| compound | space group | theory | remark | total magnetic moment [μB per formula unit] |
|---|---|---|---|---|
| CrSb3Se4S4 | C2/m | revTPSS | another spin order may be lower | 2.00 |
| AlN | P42/mnm | r2SCAN | - | 0.00 |
| FeCo2Au4 | R-3m | PW91 | another spin order may be lower | 6.38 |
| CsTi3W4Si14N28 | P-6 | r2SCAN | the magnetic order is undecided | 1.0 |